Q: What does DFT (PBEsol) give for Cs3RbSe6 (Cm)?
A: The conventional cell volume is 703.1 Å³ and the number of formula units Z is 2.

Task: estimate the PET-OMat-S (machine-learned potential) result for ordered Cd0.6Zn0.4S (Cm).
Answer: unit cell volume (20 atoms) 471.8 Å³

Task: estimate the DFT (PBEsol) result for MgPbSSe (R3m).
Answer: cell volume (hexagonal axes, 12 atoms) 274.8 Å³

Q: What does DFT (r2SCAN) give for TaMoN (P4/nmm)?
A: The unit cell volume (6 atoms) is 73.98 Å³.

Q: What does hybrid DFT (HSE06) give for hcp Al (P63/mmc)?
A: The cell volume (2 atoms) is 32.90 Å³.

Q: What does DFT (PBE) give for ordered Ge0.625Sn0.375 (P3m1)?
A: The conventional cell volume (8 atoms) is 227.0 Å³.

Q: What does LAK give for LaAg2Zn (R-3m)?
A: The cell volume (hexagonal axes, Z = 3) is 292.5 Å³ and the volume per atom is 24.38 Å³.

Q: What does DFT (PBE) give for MgZn5O6 (P-4m2)?
A: The unit cell volume (12 atoms) is 147.9 Å³.

Task: estimate the MACE-MPA-0 (machine-learned potential) result for TiNbRu2 (P4/mmm).
Answer: unit cell volume (4 atoms) 61.07 Å³

Task: estimate the optPBE-vdW result for InAl5P6 (C222).
Answer: cell volume V (24 atoms) 523.4 Å³

Task: estimate the PET-OMat-S (machine-learned potential) result for ScHfGe4 (Amm2).
Answer: unit cell volume 220.1 Å³, number of formula units Z 2 and volume per atom 18.34 Å³

Task: estimate the B3LYP result for AuCu3-type YPd3.
Answer: unit-cell volume (4 atoms) 72.40 Å³

Task: estimate the PET-OMat-S (machine-learned potential) result for FeRhPdMn (I-4m2) (remark: doubtful: it relaxed to a cell whose proportions differ from the given one's by over 8%).
Answer: unit cell volume (8 atoms) 114.2 Å³

Q: What does DFT (r2SCAN) give for NiRu2Ir6 (C2/m)?
A: The unit cell volume is 246.4 Å³ and the number of atoms in the cell is 18.

Q: What does DFT (r2SCAN) give for PbLa3I3 (I4132)?
A: The cell volume (56 atoms) is 2227 Å³ and the volume per atom is 39.77 Å³.

Q: What does DFT (r2SCAN) give for In4Al5As9 (I-4m2)?
A: The cell volume is 905.8 Å³ and the number of atoms in the cell is 36.